DFT results

formula & space group & theory & maximum thickness-shear-mode (TSM) coupling coefficient k² [%] & largest effective e$_{31}$ of a substrate-clamped film [C m⁻²] & energy-harvesting figure of merit FOM_max [GPa] \\
\hline
MoTaMnO$_6$ & P4$_2$nm & r²SCAN+U and HSE06 & 1.4 & 0.97 & 2.2 \\
Be$_2$Ge$_2$As$_3$P & C2 & r2SCAN & 0.3 & 0.18 & 0.3 \\
CoCaTeO$_6$ & C2 & r²SCAN+U and HSE06 & 1.6 & 0.53 & 2.5 \\
Li4Zn(NH2)6 & C2221 & r2SCAN & 0.0 & 0.03 & 0.02 \\
ordered Mg$_{0.5}$Cd$_{0.5}$S & Pna2$_1$ & r2SCAN & 6.5 & 0.48 & 3.2 \\
TmAgSe2 & P212121 & r2SCAN & 0.3 & 0.14 & 0.13 \\
SrCaMgBi2 & Cmc21 & r²SCAN+rVV10 and r²SCAN & 3.6 & 0.59 & 1.9 \\
Mg2Sn2AsP3 & C2 & r²SCAN+rVV10 and r²SCAN & 0.5 & 0.16 & 0.3 \\
SrSi7P10 & P1 & r2SCAN & 2.8 & 0.53 & 1.9 \\
YSiBO$_5$ & P3$_1$ & r2SCAN & 0.8 & 0.48 & 2.3 \\
Mo$_3$WTe$_4$Se$_4$ & P3m1 & r²SCAN+rVV10 and r²SCAN & 0.0 & 0.05 & 0.01 \\
RbCdN$_3$O$_6$ & R3 & r2SCAN & 3.0 & 0.24 & 0.98 \\
GaHg$_2$AgS$_4$ & I$\bar{4}$2m & r2SCAN & 11.9 & 0.80 & 4.0 \\
NbFeMg$_2$O$_6$ & R3 & r²SCAN+U and HSE06 & 17.6 & 1.64 & 13.2 \\
Mn3SiS2F6 & C2 & r²SCAN+U and HSE06 & 8.7 & 0.48 & 2.7 \\